[r2SCAN meta-GGA] La2Cu7Ga3 (P2/m): energy above the convex hull = 15 meV atom⁻¹, cohesive energy (E_coh) = 3.97 eV atom⁻¹, electronic DOS g(EF) = 0.43 per eV per atom, bare electronic specific heat coefficient γ = 12.1 mJ/(mol K²), crystal density = 7.88 g/cc
[r2SCAN meta-GGA] CmPt2 (Fd-3m, no. 227): energy above the convex hull = 0.0 meV atom⁻¹, cohesive energy (E_coh) = 6.17 eV atom⁻¹, electronic DOS g(EF) = 0.37 per eV per atom, bare electronic specific heat coefficient γ = 1.06 ×10⁻⁴ k_B/K per atom, crystal density = 18.5 g/cc, total magnetization = 0.00 μB per formula unit
[r2SCAN meta-GGA] Li-Mg-Pd-In compound LiMgPd2In2 (P-3m1, no. 164): energy above the convex hull = 0.0 meV atom⁻¹, cohesive energy (E_coh) = 3.32 eV atom⁻¹, electronic DOS g(EF) = 0.25 per eV per atom, bare electronic specific heat coefficient γ = 3.48 mJ/(mol K²), crystal density = 7.70 g/cc
[r2SCAN meta-GGA] Ce4CNH2 (P2/m): energy above the convex hull = 13 meV atom⁻¹, cohesive energy (E_coh) = 4.88 eV atom⁻¹, electronic DOS g(EF) = 0.98 per eV per atom, bare electronic specific heat coefficient γ = 18.40 mJ/(mol K²), crystal density = 7.11 g/cc
[r2SCAN meta-GGA] Ba-Ag-Ga compound Ba3Ag4Ga4 (Immm, no. 71): energy above the convex hull = 89 meV atom⁻¹, cohesive energy (E_coh) = 2.94 eV atom⁻¹, electronic DOS g(EF) = 0.65 per eV per atom, bare electronic specific heat coefficient γ = 16.9 mJ/(mol K²), crystal density = 6.33 g/cc
[r2SCAN meta-GGA] Ba-Pd-Au compound Ba2PdAu7 (P-4m2, no. 115): energy above the convex hull = 65 meV atom⁻¹, cohesive energy (E_coh) = 3.72 eV atom⁻¹, electronic DOS g(EF) = 0.19 per eV per atom, bare electronic specific heat coefficient γ = 4.6 mJ/(mol K²), crystal density = 12.37 g/cc, formation energy with SOC = -0.502 eV atom⁻¹
[r2SCAN meta-GGA] La2Pd3AgGe4 (lanthanum palladium silver germanide) (P-4m2, no. 115): energy above the convex hull = 17 meV atom⁻¹, cohesive energy (E_coh) = 4.63 eV atom⁻¹, electronic DOS g(EF) = 0.43 per eV per atom, bare electronic specific heat coefficient γ = 10.1 mJ/(mol K²), crystal density = 8.34 g/cc
[r2SCAN meta-GGA] PuRuB4 (plutonium ruthenium boride) (Cmmm, no. 65): energy above the convex hull = 0.0 meV atom⁻¹, cohesive energy (E_coh) = 6.33 eV atom⁻¹, electronic DOS g(EF) = 0.34 per eV per atom, bare electronic specific heat coefficient γ = 4.80 mJ/(mol K²), crystal density = 10.48 g/cc, formation energy with SOC = -0.627 eV atom⁻¹
[r2SCAN meta-GGA] L1₂-ordered Pd3Ag: energy above the convex hull = 10 meV atom⁻¹, cohesive energy (E_coh) = 3.82 eV atom⁻¹, electronic DOS g(EF) = 0.96 per eV per atom, bare electronic specific heat coefficient γ = 9.04 mJ/(mol K²), crystal density = 11.48 g/cc
[r2SCAN+rVV10] CuTa4S8 (copper tantalum sulfide) (P-1, no. 2): energy above the convex hull = 0.0 meV atom⁻¹, cohesive energy (E_coh) = 5.94 eV atom⁻¹, electronic DOS g(EF) = 0.41 per eV per atom, bare electronic specific heat coefficient γ = 12.5 mJ/(mol K²), crystal density = 7.21 g/cc, formation energy with SOC = -1.154 eV atom⁻¹
[r2SCAN meta-GGA] Sc-Hf-Co compound ScHfCo2 (Fm-3m, no. 225): energy above the convex hull = 7 meV atom⁻¹, cohesive energy (E_coh) = 5.34 eV atom⁻¹, electronic DOS g(EF) = 0.36 per eV per atom, bare electronic specific heat coefficient γ = 3.44 mJ/(mol K²), crystal density = 9.08 g/cc, formation energy with SOC = -0.385 eV atom⁻¹
[r2SCAN meta-GGA] Co-Ni compound CoNi (Pmma, no. 51): energy above the convex hull = 0.0 meV atom⁻¹, cohesive energy (E_coh) = 4.71 eV atom⁻¹, electronic DOS g(EF) = 0.55 per eV per atom, bare electronic specific heat coefficient γ = 2.58 mJ/(mol K²), crystal density = 9.19 g/cc